First-principles data

r2SCAN with HSE06 band edges run on cubic antiperovskite Na₃OCl, chlorine vacancy (V(Cl)) finished: ZPL for capture of a valence-band hole (initial charge state 0) = 2.83 eV, lattice reorganization energy λ (h⁺ capture, initial q = 0) = 1.06 eV, mean phonon energy ħω for hole capture at q = 0 = 35 meV, Huang–Rhys factor S (lower bound, hole capture, q = 0) = 29.9, classical barrier ΔE_b for non-radiative hole capture in the 0 charge state = 0.75 eV, vertical emission energy for radiative hole capture by the 0 state = 1.77 eV
r2SCAN+rVV10 with HSE06 band edges run on arsenic(II) sulfide (#60), bromine replacing sulfur (Br(S)), Wyckoff 8d, x = 0.13, y = 0.12, z = 0.45 finished: ZPL for capture of a valence-band hole (initial charge state 0) = 0.92 eV, lattice reorganization energy λ (h⁺ capture, initial q = 0) = 0.46 eV, mean phonon energy ħω for hole capture at q = 0 = 13 meV, Huang–Rhys factor S (lower bound, hole capture, q = 0) = 34.5, classical barrier ΔE_b for non-radiative hole capture in the 0 charge state = 0.11 eV, vertical emission energy for radiative hole capture by the 0 state = 0.46 eV
r2SCAN with HSE06 band edges run on Mg2PN3 (Cmc21), Cu on Mg's site finished: zero-phonon line energy E_ZPL for capture of an electron by the defect with charge 0 = 3.27 eV, reorganisation energy λ for electron capture by a centre of charge 0 = 0.73 eV, avg. phonon energy (e⁻ capture at q = 0) = 72 meV, S (Huang–Rhys, lower bound) for e⁻ capture at q = 0 = 10.2, classical NMP barrier (e⁻ capture, initial charge state 0) = 2.22 eV, free-to-bound emission peak (radiative electron capture, initial q = 0) = 2.55 eV
r2SCAN with HSE06 band edges run on Sr3Ge2B6O16 (P-1), Al on Ge's site (remark: further charges may be stable) finished: zero-phonon line energy E_ZPL for capture of an electron by the defect with charge 0 = 4.94 eV, reorganisation energy λ for electron capture by a centre of charge 0 = 1.37 eV, avg. phonon energy (e⁻ capture at q = 0) = 94 meV, S (Huang–Rhys, lower bound) for e⁻ capture at q = 0 = 14.7, classical NMP barrier (e⁻ capture, initial charge state 0) = 2.32 eV, free-to-bound emission peak (radiative electron capture, initial q = 0) = 3.57 eV
r2SCAN+rVV10 with HSE06 band edges run on As1 K1 Li2 Se4 (#121), silicon replacing arsenic (Si(As)) (remark: further charges may be stable) finished: zero-phonon line energy E_ZPL for capture of an electron by the defect with charge 0 = 0.89 eV, reorganisation energy λ for electron capture by a centre of charge 0 = 0.60 eV, avg. phonon energy (e⁻ capture at q = 0) = 28 meV, S (Huang–Rhys, lower bound) for e⁻ capture at q = 0 = 21.7, classical NMP barrier (e⁻ capture, initial charge state 0) = 0.03 eV
r2SCAN with HSE06 band edges run on pyrite-type GeN₂, germanium vacancy (V(Ge)) finished: zero-phonon line energy E_ZPL for capture of an electron by the defect with charge -3 = 2.04 eV, reorganisation energy λ for electron capture by a centre of charge -3 = 0.26 eV, avg. phonon energy (e⁻ capture at q = -3) = 73 meV, S (Huang–Rhys, lower bound) for e⁻ capture at q = -3 = 3.5, classical NMP barrier (e⁻ capture, initial charge state -3) = 3.11 eV, free-to-bound emission peak (radiative electron capture, initial q = -3) = 1.78 eV
DFT-HSE06 run on diamond (carbon), interstitial chromium atom (Crᵢ) finished: ZPL for capture of a valence-band hole (initial charge state -1) = 3.81 eV, lattice reorganization energy λ (h⁺ capture, initial q = -1) = 0.15 eV, mean phonon energy ħω for hole capture at q = -1 = 112 meV, Huang–Rhys factor S (lower bound, hole capture, q = -1) = 1.3, classical barrier ΔE_b for non-radiative hole capture in the -1 charge state = 22.79 eV, full width at half maximum of the emission band at 300 K for hole capture at charge -1 = 0.31 eV
r2SCAN+rVV10 with HSE06 band edges run on Ge1 S7 Sb4 (#11), gallium replacing germanium (Ga(Ge)) (remark: further charges may be stable) finished: ZPL for capture of a valence-band hole (initial charge state -1) = 0.88 eV, lattice reorganization energy λ (h⁺ capture, initial q = -1) = 0.53 eV, mean phonon energy ħω for hole capture at q = -1 = 16 meV, Huang–Rhys factor S (lower bound, hole capture, q = -1) = 34.1, classical barrier ΔE_b for non-radiative hole capture in the -1 charge state = 0.06 eV
r2SCAN with HSE06 band edges run on Ca1 O8 Te1 Zr2 (#65), zirconium vacancy (V(Zr)) finished: zero-phonon line energy E_ZPL for capture of an electron by the defect with charge -1 = 2.27 eV, reorganisation energy λ for electron capture by a centre of charge -1 = 1.40 eV, avg. phonon energy (e⁻ capture at q = -1) = 83 meV, S (Huang–Rhys, lower bound) for e⁻ capture at q = -1 = 16.8, classical NMP barrier (e⁻ capture, initial charge state -1) = 0.14 eV, free-to-bound emission peak (radiative electron capture, initial q = -1) = 0.87 eV
r2SCAN+rVV10 with HSE06 band edges run on Pd3 Rb2 Se4 (#70), nitrogen replacing selenium (N(Se)) finished: ZPL for capture of a valence-band hole (initial charge state -1) = 0.99 eV, lattice reorganization energy λ (h⁺ capture, initial q = -1) = 0.40 eV, mean phonon energy ħω for hole capture at q = -1 = 37 meV, classical barrier ΔE_b for non-radiative hole capture in the -1 charge state = 0.22 eV, vertical emission energy for radiative hole capture by the -1 state = 0.59 eV, full width at half maximum of the emission band at 300 K for hole capture at charge -1 = 0.37 eV
r2SCAN+rVV10 with HSE06 band edges run on barium ditelluride (#140), iodine replacing tellurium (I(Te)) finished: ZPL for capture of a valence-band hole (initial charge state -1) = 0.57 eV, lattice reorganization energy λ (h⁺ capture, initial q = -1) = 0.42 eV, mean phonon energy ħω for hole capture at q = -1 = 11 meV, Huang–Rhys factor S (lower bound, hole capture, q = -1) = 38.4, classical barrier ΔE_b for non-radiative hole capture in the -1 charge state = 0.01 eV
r2SCAN with HSE06 band edges run on Be4 Se1 Te3 (#115), tellurium vacancy (V(Te)), 2f position, fractional coordinates 0.5, 0.5, 0.26 (remark: further charges may be stable) finished: ZPL for capture of a valence-band hole (initial charge state 0) = 1.36 eV, lattice reorganization energy λ (h⁺ capture, initial q = 0) = 0.87 eV, mean phonon energy ħω for hole capture at q = 0 = 37 meV, Huang–Rhys factor S (lower bound, hole capture, q = 0) = 23.5, classical barrier ΔE_b for non-radiative hole capture in the 0 charge state = 0.07 eV